First-principles data

At the DFT (r2SCAN) level, YbRu3B2 [P6/mmm] shows a DOS at EF of 0.98 per eV per atom.

According to r²SCAN+rVV10, Y6GeTe2Se3 [C2/m] has a DOS at EF of 0.38 per eV per atom.

At the r²SCAN+rVV10 level, NiHfTe [Cmcm] shows a DOS at EF of 0.51 per eV per atom.

At the r²SCAN+rVV10 level, CmSbSe [P4/nmm] shows a DOS at EF of 0.015 per eV per atom.

At the DFT (r2SCAN) level, La5NbN6 [C2/m] shows a DOS at EF of 0.24 per eV per atom.

At the DFT (r2SCAN) level, VPd12Au3 [P4/mmm] shows a DOS at EF of 1.16 per eV per atom.

At the DFT (r2SCAN) level, TaMo6 [I4/mmm] shows a DOS at EF of 0.39 per eV per atom.

According to DFT (r2SCAN), BaCu6P2 [P4/mmm] has a DOS at EF of 0.29 per eV per atom.